Simulation summary

## K3PO2S2 (space group Cmc21)
r2SCAN+rVV10 results
volume of the conventional unit cell (32 atoms): 740.5 Å³
volume per atom: 23.14 Å³

## TaV3O8 (tantalum vanadium oxide) (space group R-3, No. 148)
vdW-DF-C09 results
volume of the conventional unit cell (hexagonal axes): 339.6 Å³
number of formula units Z: 3

## CuTe5 (copper telluride) (space group C2/m, No. 12)
rev-vdW-DF2 results
volume of the conventional unit cell (12 atoms): 338.9 Å³

## CaInN (calcium indium nitride) (space group P4/nmm, No. 129)
PBEsol results
volume of the conventional unit cell (Z = 2): 107.3 Å³

## A15 V3Au (space group Pm-3n, No. 223)
r2SCAN+D3(BJ) results
volume of the conventional unit cell (8 atoms): 111.4 Å³

## AlNO4 (space group I-4)
LDA results
volume of the conventional unit cell (12 atoms): 124.3 Å³

## TiMnFe4 (space group P-3m1)
r²SCAN results
volume of the conventional unit cell (Z = 1): 75.84 Å³

## Cs3Pb2CuF9 (cesium lead copper fluoride) (space group C2/m, No. 12)
r2SCAN+U results
volume of the conventional unit cell: 588.9 Å³
number of formula units Z: 2

## pseudobrookite-type Sc2TiO5
r2SCAN+rVV10 results
volume of the conventional unit cell (Z = 4): 397.1 Å³

## ordered Hf0.5Zr0.5O2 (space group Pmmn, No. 59)
MACE-MPA-0 (machine-learned potential) results
volume of the conventional unit cell (12 atoms): 138.3 Å³
volume per atom: 11.53 Å³

## ZnIn2S2TeSe (space group P1, No. 1)
MACE-MPA-0 (machine-learned potential) results
volume of the conventional unit cell (7 atoms): 200.3 Å³

## CsF (cesium fluoride) (space group P63/mmc, No. 194)
r2SCANh results
volume of the conventional unit cell: 108.5 Å³
number of atoms in the cell: 4

## Cd2HgS3 (cadmium mercury sulfide) (space group Imm2, No. 44)
r²SCAN results
volume of the conventional unit cell (Z = 2): 308.2 Å³
volume per atom: 25.69 Å³

## ordered In0.4Ga0.6P0.8As0.2 (space group R3m, No. 160)
PET-OMat-S (machine-learned potential) results
volume of the conventional unit cell (hexagonal axes, 30 atoms): 709.3 Å³

## Ca2Ru2O7 (calcium ruthenium oxide) (space group Fd-3m, No. 227)
r²SCAN results
volume of the conventional unit cell: 1060 Å³
number of atoms in the cell: 88

## Zr-Ir-Al compound Zr3Ir2Al (space group Fd-3m, No. 227)
r²SCAN results
volume of the conventional unit cell: 1756 Å³
number of formula units Z: 16

## YCuSn (space group P63mc)
r²SCAN results
volume of the conventional unit cell (Z = 2): 129.0 Å³

## RuCu6Pd2 (space group Immm)
PBEsol results
volume of the conventional unit cell: 222.4 Å³
number of atoms in the cell: 18

## Pr-Mg-Cu compound PrMgCu2 (space group P63/mmc, No. 194)
r²SCAN results
volume of the conventional unit cell (8 atoms): 160.2 Å³
volume per atom: 20.02 Å³

## Y-Ni-Pt-Bi compound Y2NiPtBi2 (space group Pm, No. 6)
r²SCAN results
volume of the conventional unit cell: 571.7 Å³
number of formula units Z: 4

## MgHgO2 (magnesium mercury oxide) (space group R-3m, No. 166)
r2SCAN+rVV10 results
volume of the conventional unit cell (hexagonal axes): 140.0 Å³
number of formula units Z: 3

## AgCrS2 (silver chromium disulfide) (space group R3m, No. 160)
r²SCAN results
volume of the conventional unit cell (hexagonal axes): 219.8 Å³
number of formula units Z: 3

## rock-salt rubidium chloride
MS2 results
volume of the conventional unit cell (Z = 4): 291.1 Å³

## Ta-Co-Os-Be compound TaCoOsBe (space group F-43m, No. 216)
r²SCAN results
volume of the conventional unit cell (Z = 4): 206.2 Å³

## Mg3Zn7Ga2 (space group R-3m)
r²SCAN results
volume of the conventional unit cell (hexagonal axes): 594.0 Å³
number of formula units Z: 3

## SrSnZnSb2 (strontium tin zinc antimonide) (space group Cmc21, No. 36)
LDA results
volume of the conventional unit cell: 551.8 Å³
number of atoms in the cell: 20

## lonsdaleite germanium
SCAN results
volume of the conventional unit cell: 91.70 Å³
number of atoms in the cell: 4

## Ba3Co3O8 (space group Amm2)
r2SCAN+U results
volume of the conventional unit cell (Z = 4): 799.1 Å³
volume per atom: 14.27 Å³

## Sn2Se3 (space group R-3c)
r2SCAN+rVV10 results
volume of the conventional unit cell (hexagonal axes): 820.5 Å³
number of atoms in the cell: 30

## GeTeSe (space group I212121)
r2SCAN+rVV10 results
volume of the conventional unit cell (Z = 4): 368.9 Å³

## BiScO4 (space group P2/c)
r²SCAN results
volume of the conventional unit cell: 151.4 Å³
number of atoms in the cell: 12
volume per atom: 12.62 Å³

## anatase hafnia (space group I41/amd, No. 141)
PBE+U results
volume of the conventional unit cell: 170.2 Å³
number of atoms in the cell: 12